Formula; Space group; System; Theory; ⟨δ⟩ relative to CaSnO3 or SnO2 [mm/s]
Sn3As2Te2S4; R-3m; 119Sn Mössbauer resonance; r2SCAN+rVV10; 3.71
Sn2IrNi; Pmma; 119Sn Mössbauer resonance; r2SCAN; 1.73
Sn3Zn2O8; C2/m; 119Sn Mössbauer resonance; r2SCAN; 0.24